Y2Pt8P (Amm2)
functional: r²SCAN
nearest neighbours (Pt–P): 2.18 Å
nearest neighbours (Pt–Pt): 2.65 Å
nearest neighbours (Y–Pt): 2.96 Å